{"formula": "OsHBr6", "sg": "C2/m, #12", "case": "at 2 GPa", "xc": "HSE06+D3(BJ)", "largest atomic spin magnetic moment [μB]": 1.934}
{"formula": "K4IrS4", "sg": "C2/m, #12", "xc": "HSE06 hybrid DFT", "remark": "not the ground state", "largest atomic spin magnetic moment [μB]": 1.477}
{"formula": "K2Cu3Ge5O14", "sg": "P-1, #2", "xc": "r2SCAN meta-GGA", "largest atomic spin magnetic moment [μB]": 0.690}
{"formula": "orthorhombic gadolinium scandium oxide", "case": "+1% uniaxial strain along [100]", "xc": "TASK", "largest atomic spin magnetic moment [μB]": 6.751}